Q: What does r²SCAN give for Hf2CoCuGe2 in P3m1, trigonal?
A: The field gradient Vzz (Co) is 0.44 ×10²¹ V/m², the field gradient's asymmetry (Co) is 0.00, the quadrupole coupling size (Co) is 4.42 MHz, the highest NQR line (Co) is 0.948 MHz, the field gradient Vzz (Cu) is 1.25 ×10²¹ V/m² and the field gradient's asymmetry (Cu) is 0.00.

Task: estimate the r2SCAN+rVV10 shifted to the HSE06 gap result for Pb4GeS5 in I4.
Answer: refractive index at long wavelengths 3.77, electronic permittivity 14.2, refractive index at 589 nm 4.63, birefringence at long wavelengths 0.254, birefringence at 589 nm 0.447 and onset of direct absorption at 1 per μm 1.04 eV

Q: What does r2SCAN+U give for BaCu2(PO4)2 in P-1, triclinic?
A: The mean spins with what they induce (Cu) is 1 μB.

Task: estimate the r2SCAN+rVV10 result for Mg3AsP in P3m1, trigonal (temperature: 300).
Answer: lattice thermal conductivity in its best direction at 300 K by the Boltzmann equation in r2SCAN 2.10 W/(m K), mean lattice thermal conductivity with one isotope of each element at 300 K by the Boltzmann equation in r2SCAN 2.07 W/(m K), share of the heat-carrying phonons' scattering that is by four-phonon collisions at 300 K by the Boltzmann equation in r2SCAN 12.8 %, free path beyond which half of the heat is carried at 300 K by the Boltzmann equation in r2SCAN 11.8 nm, lattice thermal conductivity along a at 300 K by the Boltzmann equation in r2SCAN 2.02 W/(m K) and lattice thermal conductivity along b at 300 K by the Boltzmann equation in r2SCAN 2.02 W/(m K)

Task: estimate the r2SCAN+rVV10 result for KSnAsS5 in Pbam (at 300 K).
Answer: cubic forces at classical thermal displacements percent of harmonic 18, four phonon percent of heat carrying phonons scattering 26 and tunnelling percent of conductivity 31

Task: estimate the HSE06 result for the (010) surface plane of Hg2Zn3Se4Te in Imm2, orthorhombic (slab thickness = 6.3 Å).
Answer: computed smallest direct gap 1.339 eV

Q: What does r2SCAN+rVV10 give for C20H16Cd2N10O16 in P-1, triclinic?
A: The gap slope with pressure is -91.6 meV/GPa, the computed gap slope with log volume is 1.87 eV, the computed least direct gap slope with log volume is 1.98 eV and the hydrostatic bulk modulus is 20.4 GPa.

Q: What does r2SCAN+SOC give for electron transport in beta-indium monoselenide?
A: The Seebeck coefficient at 300 K (doping 1e+18 per cm³) is -231 μV/K and the Seebeck coefficient at 300 K (doping 1e+19 per cm³) is -81 μV/K.

Task: estimate the HSE06+SOC result for LuBiO2 in R-3m, rhombohedral.
Answer: undoped Seebeck coefficient with scattering by density of states (300 K) 1 μV/K, undoped Seebeck coefficient with scattering by density of states (600 K) 3 μV/K and undoped Seebeck coefficient with scattering by density of states (900 K) 6 μV/K

Q: What does r2SCAN+SOC give for Pd3V2S8 in P-3m1, trigonal (remark: The undoped crystal's own electrons and holes change the coefficient by 10 μV/K or more up to 10¹⁹ per cm³ at 900 K, and the second set's often at heavier doping and lower temperature too. Those values hang on the gap, and on giving electrons and holes the same relaxation time. r2SCAN usually makes a gap too narrow. HSE06 gives these bands a gap of 1.71 eV)?
A: The undoped Seebeck coefficient with scattering by density of states (600 K) is -710 μV/K and the undoped Seebeck coefficient with scattering by density of states (900 K) is -485 μV/K.

Q: What does HSE06 give for the (100) surface of Cs2SbOF5 in I4mm (12.6 Å film)?
A: The computed band gap is 5.0 eV.

Task: estimate the r²SCAN result for BaGeTeO6 in P-31c (at 300 K).
Answer: lattice thermal conductivity (a) 9.9 W/(m K), lattice thermal conductivity (b) 9.9 W/(m K) and lattice thermal conductivity (c) 4.5 W/(m K)

Task: estimate the r2SCAN with HSE06 band edges result for the Ta_i defect in Ta2Pt3Se8 in Pbam, orthorhombic (defect formation energy minimized over growth conditions) (remark: further charges may be stable).
Answer: formation energy with Fermi level at valence band top (charge +3) 2.30 eV

Task: estimate the HSE06+SOC result for Mo2SeS3 in P3m1, trigonal.
Answer: undoped conductivity over relaxation time (600 K) 8.3e-05 ×10¹⁸ per Ω m s and undoped conductivity over relaxation time (900 K) 0.0059 ×10¹⁸ per Ω m s

Task: estimate the r2SCAN+D3(BJ) result for α-beryllium chloride in Ibam, orthorhombic.
Answer: electron effective mass 0.61 electron masses

Q: What does r²SCAN give for Fr2SbF8 in C2/m?
A: The mean Bader charge (Fr) is 0.97 e, the mean Bader charge (Sb) is 3.40 e and the mean Bader charge (F) is -0.67 e.